First-principles data

| compound | symmetry | functional | result |
|---|---|---|---|
| Mg3S16SnZn12 | I-43m, cubic | r2SCAN | unit cell volume (64 atoms) 1335 Å³ |
| CrN5Ti3Zr | I4mm, tetragonal | PBE | conventional cell volume (Z = 2) 201.6 Å³; volume per atom 10.08 Å³ |
| body-centered cubic Mo | - | r2SCAN | unit-cell volume (2 atoms) 31.40 Å³ |
| Au2PdSn4 | C2/m, monoclinic | PBEsol | cell volume V (Z = 2) 316.0 Å³; volume per atom 22.57 Å³ |
| ordered PbS0.5Se0.5 | I41/amd, tetragonal | r2SCAN | cell volume V (16 atoms) 449.3 Å³ |
| Co3Ta | I4/mmm, tetragonal | SevenNet-0 (machine-learned potential) | conventional cell volume (16 atoms) 193.2 Å³ |
| Au5Ta | P-62m, hexagonal | PBEsol | volume of the unit cell (Z = 1) 101.5 Å³ |
| C7H5NSSe | P21/c, monoclinic | r2SCAN+rVV10 | volume of the unit cell 713.4 Å³; number of formula units Z 4; volume per atom 11.89 Å³ |
| Al4AsNPSb | I-4, tetragonal | HSE06 | cell volume V (16 atoms) 310.3 Å³; volume per atom 19.39 Å³ |
| LuNbO4 | P-4m2 | SCAN | conventional cell volume (6 atoms) 66.83 Å³ |
| Lu2AlNbO7 | Cm | r2SCAN | unit cell volume 312.0 Å³; number of formula units Z 2 |
| HfO5W | Pmc21, orthorhombic | PBEsol | volume of the unit cell 236.4 Å³; number of formula units Z 2 |
| HfNTi | Pmn21, orthorhombic | PET-MAD-S 1.6 (machine-learned potential) | unit-cell volume 82.55 Å³; number of atoms in the cell 6 |
| ordered K0.5Li0.5MgAs | P4/nmm, tetragonal | r2SCAN+rVV10 | unit-cell volume (12 atoms) 276.0 Å³ |
| LaNaO6Sn2 | I-42m, tetragonal | PBE | volume of the conventional unit cell (20 atoms) 266.4 Å³; volume per atom 13.32 Å³ |
| C2FeGd | Amm2, orthorhombic | MACE-MPA-0 (machine-learned potential) | cell volume 100.2 Å³; number of formula units Z 2; volume per atom 12.53 Å³ |
| Ga2LaNi3 | P6/mmm, hexagonal | r2SCAN | unit cell volume (Z = 3) 279.4 Å³; volume per atom 15.52 Å³ |
| beta-Si2W | - | MACE-MPA-0 (machine-learned potential) | volume of the unit cell (Z = 3) 120.6 Å³ |
| ordered GaSe0.5S0.5 | Pmn21, orthorhombic | r2SCAN+rVV10 | unit cell volume (8 atoms) 190.2 Å³ |
| Al3NP2 | C222 | PET-OMAD-S+D3(BJ) (machine-learned potential) | cell volume V 385.8 Å³; number of atoms in the cell 24; volume per atom 16.08 Å³ |
| Cs3GaF6 | I4/mmm | PBEsol | volume of the conventional unit cell 415.8 Å³; number of formula units Z 2 |
| CoLi2RhSi2Ti2 | P-4m2, tetragonal | r2SCAN | unit cell volume 98.80 Å³; number of formula units Z 1 |
| P2Pt2Y | P4/nmm, tetragonal | r2SCAN | unit cell volume (10 atoms) 171.1 Å³ |
| Sc5SiSe4 | I4/m | PBEsol | unit cell volume (20 atoms) 394.1 Å³ |